Formula & Space group & Theory & Remark & Result \\
\hline
Ti2NCl & P-3m1 & MACE-MPA-0 (machine-learned potential) & doubtful: it relaxed to a cell whose proportions differ from the given one's by over 8% & cell volume V (4 atoms) 51.51 Å³; volume per atom 12.88 Å³ \\
ZrSi$_{5}$N$_{8}$ & Pm, #6 & PBEsol & - & cell volume (Z = 1) 160.7 Å³ \\
cubic perovskite strontium metagermanate & - & r2SCAN & - & conventional cell volume (5 atoms) 55.00 Å³; volume per atom 11.00 Å³ \\
Cu2HgI4 & P-42m & r2SCAN & - & cell volume 235.2 Å³; number of formula units Z 1 \\
potassium niobium oxide (KNbO$_{3}$) & R$\bar{3}$, #148 & optB88-vdW & - & unit-cell volume (hexagonal axes) 460.8 Å³; number of atoms in the cell 30 \\
PtSnMoS$_{6}$ & P312, #149 & r2SCAN+rVV10 & - & volume of the unit cell 188.6 Å³; number of formula units Z 1 \\
HfTaC2 & P4/mmm & PBEsol & - & unit cell volume 46.01 Å³; number of atoms in the cell 4 \\
ordered VSe$_{1.25}$S$_{0.75}$ & Cm, #8 & vdW-DF2 & - & unit-cell volume 540.4 Å³; number of atoms in the cell 24 \\
ordered HgS$_{0.75}$Se$_{0.25}$ & P3m1, #156 & revPBE+D3 & - & cell volume V 210.2 Å³; number of atoms in the cell 8 \\
Nb4InC2S & P-6m2 & PBEsol & - & unit cell volume (Z = 1) 115.4 Å³ \\
rock-salt CaTe & Fm-3m & LAK & - & unit-cell volume (8 atoms) 268.8 Å³ \\
monoclinic copper germanium sulphide & - & vdW-DF3-opt2 & - & cell volume 444.0 Å³; number of atoms in the cell 24; volume per atom 18.50 Å³ \\